DFT results

sinoite (disilicon dinitride oxide) | r2SCAN | upper-bound estimate of the polarization reversal barrier E_b 359 meV atom⁻¹ | intrinsic coercive field E_c (upper bound) 91.6 MV/cm | energy of the nonpolar reference structure relative to the polar phase 359 meV atom⁻¹